DFT results

DFT-r2SCAN run on SrCa4Ir [Immm] finished: states at Fermi level with spin-orbit coupling = 0.78 per eV per atom
DFT-r2SCAN run on BiCGaSc4 [Cmcm] finished: states at Fermi level with spin-orbit coupling = 0.11 per eV per atom
DFT-HSE06 run on C18H10FeN6Ni [Pnnm] finished: calculated least direct gap = 3.38 eV, calculated band gap with spin-orbit coupling = 3.28 eV
DFT-PBEsol run on ordered Cs2PdTe1.5Se0.5 [C2/m], ordered Cm structure with 0% unlike-atom pairs finished: formation energy = -0.8 eV per atom
r²SCAN + SOC run on ordered Hg0.5Cd0.25Zn0.25S [I-42m], free holes (remark: The undoped crystal's own electrons and holes change the coefficient by 10 μV/K or more up to 10¹⁸ per cm³ at 900 K, and the second set's often at heavier doping and lower temperature too. Those values hang on the gap, and on giving electrons and holes the same relaxation time. r2SCAN usually makes a gap too narrow. HSE06 gives these bands a gap of 1.38 eV) finished: Seebeck coefficient at 300 K (doping 1e+18 per cm³) = 547 μV/K, Seebeck coefficient at 300 K (doping 1e+19 per cm³) = 352 μV/K, Seebeck coefficient at 300 K (doping 1e+20 per cm³) = 176 μV/K, Seebeck coefficient at 300 K (doping 1e+21 per cm³) = 65 μV/K
r²SCAN with HSE06 band edges run on LiO5TeV [P212121], O vacancy, Wyckoff position 4a (0.18, 0.68, 0.08) (remark: further charges may be stable) finished: unpaired electrons (charge +2) = 0.00, unpaired electrons (charge +1) = 1, unpaired electrons (charge 0) = 0.00
DFT-r2SCAN run on TaNbN2 [Pmm2], (102) surface finished: surface energy = 3.2 J/m²
DFT-r2SCAN run on Ag2AsInS4 [P1] finished: formation energy = -0.3 eV per atom